Compound & Space group & Theory & Result \\
\hline
ZnCd$_{3}$Te$_{2}$Se$_{2}$ & Fmm2 & Stillinger-Weber (force field) & cell volume (32 atoms) 938.7 Å³ \\
AgNiP & F$\bar{4}$3m & r2SCAN & unit cell volume (12 atoms) 179.6 Å³ \\
Zn$_{2}$P$_{2}$Se$_{6}$ (zinc phosphorus triselenide) & C2/m & r2SCAN+rVV10 & unit cell volume 459.4 Å³; number of formula units Z 2 \\
C$_{22}$H$_{19}$NOSe & P1 & r2SCAN+rVV10 & cell volume (44 atoms) 436.5 Å³ \\
La4AsTe3 & Cmmm & PBEsol & unit-cell volume 505.9 Å³; number of formula units Z 2 \\
Sn$_{6}$Ge & P4$_{2}$/ncm & r2SCAN & unit cell volume (Z = 4) 946.1 Å³ \\
C$_{17}$H$_{13}$FO$_{2}$ & P$\bar{1}$ & r2SCAN+rVV10 & cell volume V (Z = 2) 605.2 Å³; volume per atom 9.170 Å³ \\
HfV2O7 & Pa-3 & PET-OMat-S (machine-learned potential) & cell volume 724.0 Å³; number of formula units Z 4 \\